Task: estimate the DFT-r2SCAN result for defect chalcopyrite manganese thiogallate (temperature: 600 K).
Answer: lattice thermal conductivity within one 100 nm grain (a) 2.7 W/(m K), lattice thermal conductivity within one 100 nm grain (b) 2.7 W/(m K) and lattice thermal conductivity within one 100 nm grain (c) 4.0 W/(m K)

Task: estimate the DFT-HSE06 result for a S atom occupying a Si site (SSi) in amorphous Si33.33O66.67 (site-averaged) (remark: this method missed its lab check; a learned potential made the glass; HSE06 spreads holes too much in silica).
Answer: vertical level above valence band (charge +1 to 0) 4.16 eV, vertical level below conduction band (charge +1 to 0) 3.33 eV, vertical level above valence band (charge 0 to +1) 0.49 eV, vertical level below conduction band (charge 0 to +1) 7.00 eV, vertical level above valence band (charge -1 to 0) 2.54 eV and vertical level below conduction band (charge -1 to 0) 4.95 eV

Q: What does r2SCAN+rVV10 give for NbBiSn2O6 in R3 (+3% [11-20] uniaxial strain) (remark: doubtful)?
A: The mean electron mass is 1.03 electron masses.

Q: What does DFT-r2SCAN give for Ga5Nd3O12 garnet?
A: The shear modulus is 83.7 GPa, the Young's modulus is 216 GPa, the Poisson ratio is 0.29, the density is 6.57 g/cm³, the hydrostatic bulk modulus is 170 GPa and the universal anisotropy index is 0.00.
In experiments on Ga5Nd3O12 (Ia-3d), the shear modulus is 83.54 GPa (garnet, cubic, 293 K, Hill average of single-crystal constants, ultrasonic pulse), the Poisson's ratio is 0.286 (garnet, 293 K, Hill average of single-crystal elastic constants, ultrasonic pulse), the density is 6.614 g/cm³ (garnet, cubic, 293 K, X-ray) and the bulk modulus is 166.97 GPa (garnet, cubic, 293 K, adiabatic, from single-crystal elastic constants, ultrasonic pulse).

Q: What does a dielectric-dependent hybrid + SOC give for the β-Al1.5In0.5O3–β-Ga2O3 heterointerface on a (010) β-Ga2O3 substrate?
A: The electron barrier from the first layer into the second is -0.812 eV, the calculated first layer's gap is 6.079 eV and the calculated second layer's gap is 5.041 eV.

Q: What does DFT-r2SCAN give for the (100) surface plane of InLa3B in Pm-3m (top layer La2B, then LaIn)?
A: The work function is 2.84 eV.

Q: What does DFT-HSE06 give for ZnHg5Se2Te4 in P3m1 (remark: doubtful: it includes the strain energy of another functional's geometry)?
A: The energy of formation is -0.33 eV per atom.

Task: estimate the r2SCAN+rVV10 result for C20H22B2N2O14 in P-1.
Answer: elastic constant (C24) 2.1 GPa, elastic constant (C25) 1.4 GPa, elastic constant (C26) -6.8 GPa, elastic constant (C34) 5.1 GPa, elastic constant (C35) 34.4 GPa and elastic constant (C36) -0.5 GPa